DFT results

| formula | space group | theory | result |
|---|---|---|---|
| PrAlGe | I41md | LDA | conventional cell volume 251.6 Å³; number of atoms in the cell 12 |
| P2NCl7 | C2/m | r²SCAN+D4 | volume of the conventional unit cell (Z = 4) 1094 Å³ |
| CoRuCaAs2 | I-4m2 | PBEsol | conventional cell volume 168.7 Å³; number of formula units Z 2; volume per atom 16.87 Å³ |
| Al6O10 | C2/m | r2SCAN | unit cell volume (32 atoms) 297.6 Å³ |